At the DFT (r2SCAN) level, tetragonal Co7Ni2Al (P4/mmm) (remark: the magnetic order is undecided) shows a total magnetic moment per atom of 0.00 μ_B/atom. At the r²SCAN+rVV10 level, monoclinic MnNbS4 (C2/m) shows a total magnetic moment per atom of 0.63 μ_B/atom.